DFT (LDA) predicts that sillenite Bi$_{12}$GeO$_{20}$ has a cell volume of 997.3 Å³, a number of formula units Z of 2 and a volume per atom of 15.11 Å³.

DFT-r2SCAN predicts that SnMnF$_6$ (space group R$\bar{3}$, #148) has a cell volume (hexagonal axes, Z = 3) of 346.8 Å³ and a volume per atom of 14.45 Å³.

r2SCAN+rVV10 predicts that KRbTe$_2$ (space group P$\bar{6}$2m, #189) has a cell volume of 532.8 Å³, a number of formula units Z of 3 and a volume per atom of 44.40 Å³.

r2SCAN+D3(BJ) gives PtZrHfSe$_6$ (space group P3m1, #156) a cell volume of 216.4 Å³, a number of atoms in the cell of 9 and a volume per atom of 24.05 Å³.